Formula & Functional & Cell volume V (8 atoms) [Å³] \\
\hline
gray tin (Sn) & DFT-PBE & 293.2 \\